r2SCAN predicts that AlB2-type zirconium diboride in P6/mmm, #191 has a volume of the conventional unit cell (Z = 1) of 30.81 Å³ and a volume per atom of 10.27 Å³.

r²SCAN+rVV10 predicts that La2 Ni1 Zn1 in Fm-3m, #225 has a cell volume (Z = 4) of 382.2 Å³.

MACE-MPA-0 (machine-learned potential) predicts that zinc metasilicate in Ibam, #72 has a unit-cell volume of 581.1 Å³ and a number of atoms in the cell of 40.

r2SCAN gives Au1 Ca2 Ge3 in Fmmm, #69 a volume of the unit cell (48 atoms) of 1085 Å³.

LDA+U predicts that ZnAlInTiO6 in R3 has a cell volume (hexagonal axes, 30 atoms) of 304.6 Å³.

r2SCAN predicts that Ag1 Rh1 Sr5 in P2_1/m, #11 has a conventional cell volume (14 atoms) of 553.0 Å³.

r2SCAN predicts that Ir1 Pd6 Pt1 in P4/mmm, #123 has a unit cell volume of 118.9 Å³, a number of formula units Z of 1 and a volume per atom of 14.86 Å³.

rVV10 gives PdTe2 in Pa-3 a unit cell volume of 309.9 Å³ and a number of formula units Z of 4.

r2SCAN gives H4 In1 K1 in Pnma, #62 a unit cell volume of 404.9 Å³ and a number of atoms in the cell of 24.

PET-MAD-S 1.6 (machine-learned potential) predicts that Ti3Cu2Al4 in C2/m has a cell volume (Z = 2) of 268.4 Å³.

PET-OMat-S (machine-learned potential) gives Au1 Ni2 Sn2 in P3m1, #156 a volume of the conventional unit cell (Z = 1) of 87.00 Å³ and a volume per atom of 17.40 Å³.

r²SCAN+D3 predicts that Nb2 S6 Ta1 in R-3m, #166 has a unit cell volume (hexagonal axes, Z = 3) of 525.1 Å³.

r2SCAN predicts that Ba10Bi7Sb3O30 in P-1 has a unit cell volume of 803.0 Å³ and a number of formula units Z of 1.

PBEsol gives As2 Ge1 Mg1 O8 in C2/m, #12 a volume of the unit cell (24 atoms) of 273.2 Å³.

PBEsol predicts that Cl1 F1 H4 Rb6 in C2/m, #12 has a volume of the conventional unit cell of 646.2 Å³ and a number of formula units Z of 2.

r2SCAN predicts that Be2 F8 K3 Na1 in P-3m1, #164 has a unit cell volume of 191.9 Å³ and a number of formula units Z of 1.